Simulation summary

r²SCAN predicts that monoclinic ScPO4·2H2O in P21/c has a hole mass 26° off the bc-plane normal of 2.8 mₑ, a hole mass 6° off [10−1] of 5.2 mₑ and an effective hole mass parallel to b of 21 mₑ.